compound, symmetry, system, method, remark, result
PdCo2Ge2, "P4/mbm, No. 127", -, r²SCAN, -, worst-axis ρ0λ 20.7 ×10⁻¹⁶ Ω m²
Pd2CaAs2, "P4/mmm, No. 123", -, r²SCAN, -, abs(CQ) for As 119 MHz; max. NQR freq. (As) 59.7 MHz
Cd2K2CsCl7, "I4/mmm, No. 139", -, r2SCAN+rVV10, -, electron effective mass mn* (density of states) 0.55 m₀; Nc at 300 K 1e+19 cm^-3; energy distance from the lowest conduction band to the next 1.14 eV; hole effective mass mh* 2.2 m₀; density-of-states mass md* for holes 11 m₀; effective density of states at the valence band edge at 300 K 9.7e+20 cm^-3
trirutile VTa2O6, -, under biaxial strain of +2% in the (001) plane, r2SCANh, not the ground state, optical absorption threshold at 10 per micron 1.810 eV; optical reflectance for 589 nm light 25.28 %; 589 nm refractive index 2.766; optical extinction coefficient at a wavelength of 589 nm 0.790; 193 nm refractive index 2.382; optical extinction coefficient at a wavelength of 193 nm 1.170
Cu4CaP2, "P21/c, No. 14", spin-orbit: if heavy, isotropic Eliashberg theory in r2SCAN, -, "isotropic Eliashberg Tc (r2SCAN, SOC-corrected where applicable) 0.0 K"
GaCu2Sr, "R-3m, No. 166", (10-14) face, GGA-PBEsol, -, electron work function 3.2 eV
Sn2HgSr4, "R-3m, No. 166", -, r2SCAN shifted to the HSE06 gap, -, computed absorption onset energy minus bandgap 0.65 eV; absorption threshold for vertical transitions at α = 10 μm⁻¹ 1.08 eV; absorption coefficient at 589 nm from direct transitions 77 per μm; photovoltaic efficiency limit of a 0.5 μm film from direct optical transitions 4.4 %
Ba3Y2OsO9, P-3m1, -, r²SCAN, -, Ba 5d partial density of states at the Fermi level per eV per Ba atom 0.076; Y 4d partial density of states at the Fermi level per eV per Y atom 0.035; Os 5d partial density of states at the Fermi level per eV per Os atom 2.58; O 2p partial density of states at the Fermi level per eV per O atom 0.30